Simulation summary

Sr2Au3Si (space group Pmm2) by DFT-r2SCAN -> unit cell volume (Z = 1) 149.0 Å³
Si3Ge5 (space group #8) by BLYP -> unit cell volume 384.5 Å³, number of formula units Z 2
MgCdHgZnTe4 (space group Pm) by HSE12 -> unit cell volume 264.8 Å³, number of formula units Z 1, volume per atom 33.10 Å³
Cs2NaAlBr5F (space group #107) by DFT-r2SCAN -> unit cell volume 599.6 Å³, number of atoms in the cell 20
Ca2SnO4 (space group #55) by vdW-DF3-opt1 -> unit cell volume (14 atoms) 181.5 Å³
CsHf4S8 (space group #166) by r²SCAN+rVV10 -> unit cell volume (hexagonal axes) 1156 Å³, number of atoms in the cell 39
BiAsPI (space group P3m1) by DFT-PBEsol -> unit cell volume (Z = 3) 313.9 Å³, volume per atom 26.16 Å³
NiSi (space group #129) by DFT (LDA) -> unit cell volume (Z = 2) 44.55 Å³